Calculated properties

MgSc6SiO12 (space group R-3) by r²SCAN => cell volume (hexagonal axes) 666.0 Å³, number of atoms in the cell 60
NaTlFe2S4 (space group C2) by PBEsol => cell volume (16 atoms) 336.1 Å³
LiLa2AuO2Te2 (space group P-4m2) by r²SCAN => cell volume 173.7 Å³, number of atoms in the cell 8
rhodium (Rh) by GFN1-xTB (tight binding) => cell volume 56.90 Å³, number of atoms in the cell 4
monoclinic WCa$_{2}$N$_{2}$ (space group C2/m) by PBE => cell volume (20 atoms) 336.1 Å³
monoclinic Hg$_{2}$ZnCd$_{2}$MgO$_{6}$ (space group Cm) by SevenNet-l3i5 (machine-learned potential) => cell volume 380.7 Å³, number of atoms in the cell 24
NbW2Mo2C5 (space group P3m1) by SCAN => cell volume (Z = 1) 105.3 Å³
trigonal PtRbO$_{6}$I (space group P312) by PET-OMat-S (machine-learned potential) => cell volume 154.8 Å³, number of atoms in the cell 9, volume per atom 17.20 Å³
TiWO5 (space group I4mm) by PBE => cell volume 247.9 Å³, number of atoms in the cell 14
cubic SnPtHf$_{6}$ (space group Pm$\bar{3}$) by r²SCAN => cell volume 163.9 Å³, number of formula units Z 1
trigonal Al$_{2}$In$_{2}$NAs$_{3}$ (space group P3m1) by GAM => cell volume 189.2 Å³, number of atoms in the cell 8
Ba2H3NO6 (space group P-62m) by PBE+D3(BJ) => cell volume 160.6 Å³, number of atoms in the cell 12